DFT results

HgAu2F8 in P4/mcc / r2SCAN meta-GGA / highest polar longitudinal optical phonon frequency: 625 1/cm
HfPd in Cmcm, No. 63, Ag substituting for Pd, sublattice concentration 1/12 / HSE06 hybrid DFT / energy of substitution: 1.97 eV
CCe₆Mg₂₃ in Fm3̄m, No. 225 / r2SCAN meta-GGA / ε_2 at 0.5 eV excluding the intraband (Drude) term: 106 / ε_2 at 0.75 eV excluding the intraband (Drude) term: 82 / ε_2 at 1 eV excluding the intraband (Drude) term: 53 / ε_2 at 1.25 eV excluding the intraband (Drude) term: 41 / ε_2 at 1.5 eV excluding the intraband (Drude) term: 30 / ε_2 at 2 eV excluding the intraband (Drude) term: 18
Ta₄W₃ in I4/mmm, No. 139 / r2SCAN meta-GGA / Ta-5d N(E_F) per eV per Ta atom: 0.72 / W-5d N(E_F) per eV per W atom: 0.64
Fm-3m KF(100) on P-4m2 InGaAs2(001) [zincblende (100)] / r²SCAN+rVV10 / work per unit area to separate the interface into two free surfaces: 0.37 J m⁻² / d_min (film–substrate): 1.94 angstrom / potential step due to the interface dipole: -1.52 eV
GaN₂Zr₃ in P6₃/mmc, No. 194 / r2SCAN meta-GGA / relative increase in electrical resistivity with temperature at 300 K: 0.41 % per K / electrical resistivity at 77 K: 7.6 μΩ-cm / 8 nm wire resistivity at 300 K along the best of three axes: 87 μΩ-cm / current-weighted carrier mean free path ℓ (300 K): 3.3 nm / Drude scattering time τ at 300 K: 7.8 fs / carrier thermal conductivity at 300 K according to the Wiedemann–Franz law: 11 W/(m K)
Br₄Tl₂Zn in P2₁/m, No. 11 / r²SCAN+rVV10 / Br 4p-band center vs. VBM (occupied states): -1.58 eV
AsBaMn₂P in I4mm, No. 107 / DFT-LDA (remark: doubtful: it includes the strain energy of another functional's geometry) / E_form: -0.68 eV per atom